Task: estimate the MACE-MPA-0 (machine-learned potential) result for GeSn5N8 in Pm.
Answer: unit-cell volume (14 atoms) 228.4 Å³